Calculated properties

Crystal; Symmetry; Theory; Result
Ga₃As₂Sb; #8; PBE; "volume of the unit cell (Z = 4) 619.5 Å³; volume per atom 25.81 Å³"
Pb2ZrTiO6; Fm-3m; PBEsol; "volume of the unit cell 522.9 Å³; number of atoms in the cell 40"
Ni2Ge; P63/mmc; MACE-MPA-0 (machine-learned potential); "volume of the unit cell 71.23 Å³; number of formula units Z 2"
AgPSe2; R-3m; r2SCAN; volume of the unit cell (hexagonal axes, 12 atoms) 241.7 Å³
Ba19In9N9; C2/m; r²SCAN+rVV10; "volume of the unit cell 4524 Å³; number of formula units Z 4"
AuPt₃Zr₂Hf₂; #38; PBEsol; "volume of the unit cell 296.1 Å³; number of formula units Z 2"
In₂Au₅Ni; #25; PBEsol; volume of the unit cell (Z = 1) 136.0 Å³
InAl2As3; P3m1; r2SCAN; volume of the unit cell (6 atoms) 147.8 Å³
GeSi7C2; Imm2; PBEsol; "volume of the unit cell 310.1 Å³; number of formula units Z 2; volume per atom 15.50 Å³"
BaNa₄O₃; #156; r2SCAN; "volume of the unit cell 135.4 Å³; number of atoms in the cell 8; volume per atom 16.92 Å³"
GaInSc₂O₆; #146; SevenNet-0 (machine-learned potential); "volume of the unit cell (hexagonal axes) 353.4 Å³; number of atoms in the cell 30"
CoMnAs; #62; r2SCAN; volume of the unit cell (12 atoms) 159.4 Å³
GaCuBaP₂; #14; r2SCAN; volume of the unit cell (Z = 4) 425.8 Å³
ZnS; #156; r2SCAN; "volume of the unit cell (Z = 10) 391.0 Å³; volume per atom 19.55 Å³"
VTi₂S₆; #2; r²SCAN+rVV10; "volume of the unit cell 338.4 Å³; number of formula units Z 2; volume per atom 18.80 Å³"
PbMgS2; I-42d; PET-MAD-S 1.6 (machine-learned potential); "volume of the unit cell 451.7 Å³; number of atoms in the cell 16"
C14 Laves phase NbFe2; P63/mmc; MEAM (force field); volume of the unit cell (Z = 4) 163.7 Å³
Cu₂Mg₂Ba₃P₄; #164; WC; "volume of the unit cell (Z = 1) 259.4 Å³; volume per atom 23.58 Å³"
Be₂SeS; #115; PET-OMat-S (machine-learned potential); "volume of the unit cell 63.56 Å³; number of formula units Z 1; volume per atom 15.89 Å³"
WTi₂Ge₆; #21; r2SCAN; "volume of the unit cell 278.0 Å³; number of formula units Z 2"
GaLi₂BS₄; #82; r2SCAN; "volume of the unit cell 278.6 Å³; number of formula units Z 2"
MnMgLa₂O₆; #148; r²SCAN+U; "volume of the unit cell (hexagonal axes) 350.1 Å³; number of atoms in the cell 30"
HgSiO₃; #12; PBEsol; volume of the unit cell (Z = 4) 233.5 Å³
CdSe; #87; r2SCAN; volume of the unit cell (16 atoms) 549.1 Å³